Simulation summary

Q: What does r²SCAN+rVV10 give for F-43m BP(100) on F-43m GaN(100), fit 2?
A: The d_min across the interface is 1.65 Å.

Q: What does r²SCAN+rVV10 give for a Ni3Sn4 (001) (C2/m)/GaAs (100) (F-43m) junction?
A: The minimum atom–atom distance between film and substrate is 2.33 Å and the interface dipole barrier is -0.53 eV.

Task: estimate the r²SCAN+rVV10 result for a Ti3AlN (100) (Pm-3m)/SrSnO3 (010) (Pnma) junction.
Answer: minimum atom–atom distance between film and substrate 2.06 Å and interface dipole barrier -0.00726 eV

Q: What does r²SCAN+rVV10 give for a PdSi (111) (Pnma)/BP (110) (F-43m) junction?
A: The minimum atom–atom distance between film and substrate is 2.01 Å and the interface dipole barrier is -0.621 eV.

Task: estimate the r²SCAN+rVV10 result for P42/mnm MoO2(100) on I-42d CuAlS2(103).
Answer: minimum atom–atom distance between film and substrate 1.82 Å and interface dipole barrier 0.0719 eV

Task: estimate the r²SCAN+rVV10 result for a SiO2 (10-10) (P3221)/GaN (10-10) (P63mc) junction.
Answer: minimum atom–atom distance between film and substrate 1.78 Å

Q: What does r²SCAN+rVV10 give for a CoSi2 (110) (Fm-3m)/SrTiO3 (110) (Pm-3m) junction?
A: The minimum atom–atom distance between film and substrate is 1.66 Å and the interface dipole barrier is 0.940 eV.

Task: estimate the r²SCAN+rVV10 result for P63/mmc MnSb(10-10) on I4mm Pb2ZrTiO6(100) [perovskite (110)].
Answer: minimum atom–atom distance between film and substrate 1.91 Å and interface dipole barrier 2.27 eV

Q: What does r²SCAN+rVV10 give for a Zn (0001) (P63/mmc)/YCuS2 (001) (Pnma) junction?
A: The minimum atom–atom distance between film and substrate is 2.44 Å and the interface dipole barrier is 0.09 eV.

Task: estimate the r²SCAN+rVV10 result for a ScPt3 (100) (Pm-3m)/BiOI (001) (P4/nmm) junction.
Answer: minimum atom–atom distance between film and substrate 2.63 Å

Task: estimate the r²SCAN+rVV10 result for P63/mmc AuSn(10-10) on I4/mmm Sr2ZnN2(110).
Answer: minimum atom–atom distance between film and substrate 2.22 Å and interface dipole barrier 1.77 eV

Task: estimate the r²SCAN+rVV10 result for a Ni2Si (101) (Pnma)/CsO (010) (Immm) junction.
Answer: minimum atom–atom distance between film and substrate 1.63 Å and interface dipole barrier 2.48 eV

Task: estimate the r²SCAN+rVV10 result for an Al (111) (Fm-3m)/LaCuOSe (101) (P4/nmm) junction, coincidence cell 2.
Answer: minimum atom–atom distance between film and substrate 1.81 Å and interface dipole barrier 0.191 eV

Q: What does r²SCAN+rVV10 give for a TiAlN2 (110) (P4/mmm) [rock salt (100)]/YF3 (010) (Pnma) junction?
A: The minimum atom–atom distance between film and substrate is 1.92 Å and the interface dipole barrier is 0.180 eV.

Q: What does r²SCAN+rVV10 give for a Nb5Se4 (100) (I4/m)/ZrO2 (110) (Fm-3m) junction, coincidence cell 2?
A: The minimum atom–atom distance between film and substrate is 2.19 Å and the interface dipole barrier is 1.83 eV.

Q: What does r²SCAN+rVV10 give for a MoC (11-20) (P-6m2)/B (10-11) (R-3m) junction?
A: The minimum atom–atom distance between film and substrate is 1.56 Å and the interface dipole barrier is -0.229 eV.